Computed values

r2SCAN+rVV10 run on R-3m BaNiF6(11-20) covered by P-3m1 ThCu2P2(0001) finished: work of separation W_sep = 0.775 J m-2, d_min (film–substrate) = 2.04 Å, interface dipole potential = -2.25 eV
HSE06 + SOC run on NaCu3Te2 (R-3m, rhombohedral), electrons as charge carriers finished: maximum S²σ/τ at 300 K = 11 ×10¹⁰ W/(m K² s), maximum S²σ/τ at 600 K = 33 ×10¹⁰ W/(m K² s), maximum S²σ/τ at 900 K = 63 ×10¹⁰ W/(m K² s)
r²SCAN run on Ta8Nb (I4/mmm, tetragonal) finished: absorption cross section per unit volume of a small sphere in water from 400 to 700 nm = 19 μm²/μm³, absorption cross section per unit volume of a small sphere in water from 700 to 1350 nm = 3.6 μm²/μm³
r²SCAN run on TaNbCrMn (P4mm, tetragonal) finished: optical reflectivity R at 450 nm = 60 %, optical reflectivity R at 550 nm = 56 %, optical reflectivity R at 633 nm = 55 %, optical reflectivity R at 650 nm = 55 %
r²SCAN run on HfAgAuZn (F-43m) finished: optical reflectivity R at 450 nm = 41 %, optical reflectivity R at 550 nm = 39 %, optical reflectivity R at 633 nm = 56 %, optical reflectivity R at 650 nm = 58 %
r²SCAN run on a-SiO2/largely crystalline HfO2 stack with a dipole layer of 50% Al/50% Ta oxide, 10.9×10¹⁴ cations cm⁻² (remark: a learned potential made the glass; this method failed its lab check) finished: shift in threshold voltage = 0.024 V, thickness added by the inserted layer = 3.948 Å, energy per cation relative to the crystalline oxide = 0.276 eV
r²SCAN run on beta-Ca3Al2N4 finished: avg. Bader charge (Ca) = 1.45 e, avg. Bader charge (Al) = 2.43 e, avg. Bader charge (N) = -2.30 e
r2SCAN+rVV10 run on CaYAgTe3 (Pnma, orthorhombic) (remark: without LO-TO splitting) finished: highest-frequency Γ mode without LO–TO splitting = 196 cm-1
r²SCAN run on Na3RuH7 (P4_2/mnm, tetragonal) finished: ΔE(VB1–VB2) = 0.00 eV
r²SCAN run on CaSe2O5 (Pbcn, orthorhombic), at 300 K finished: phonon frequency at 50% of cumulative κ_lat (grain size 100 nm) = 49 cm-1, phonon frequency at 90% of cumulative κ_lat (grain size 100 nm) = 271 cm-1
r²SCAN run on Pt4BeZn3 (P4/mmm, tetragonal) finished: modulus of elasticity in shear = 79 GPa, elastic modulus (E) = 210 GPa
r²SCAN run on La3Pt8Al (R3m) finished: total DOS at the Fermi energy calculated with SOC = 0.54 per eV per atom, SOC-corrected cohesive energy = 5.69 eV/atom
HSE06+BSE run on MgZn5O6(100) surface (C2/m, monoclinic), 6.4 Å film finished: E_B of the lowest-lying direct exciton = 0.843 eV
r2SCAN + SOC run on MnPd2Pt9 (P4/mmm) finished: anisotropy constant K = 0.75 MJ/m³, magneto-crystalline anisotropy energy E_MCA = 0.85 meV per magnetic atom, magnetocrystalline anisotropy field μ₀H_A = 5.4 T, magnetic hardness parameter √(K/(μ₀M_s²)) = 2.77, theoretical limit of the magnetic energy product (BH)_max = 25 kJ/m³, net spin magnetization = 0.35 T
r2SCAN+rVV10 run on C4H4CuN4O6 (Pmna) finished: rms displacement of Cu along the a axis at 298 K = 0.092 Å, rms displacement of Cu along the b axis at 298 K = 0.143 Å, root-mean-square displacement of copper along the c axis at 298 K = 0.119 Å, rms displacement of C along the a axis at 298 K = 0.106 Å, rms displacement of C along the b axis at 298 K = 0.146 Å, root-mean-square displacement of carbon along the c axis at 298 K = 0.153 Å
r2SCAN+U run on CoB2S4O16 (P2_1/c, monoclinic) finished: avg. Bader charge (Co) = 1.58 e, avg. Bader charge (B) = 2.46 e, avg. Bader charge (S) = 4.10 e, avg. Bader charge (O) = -1.43 e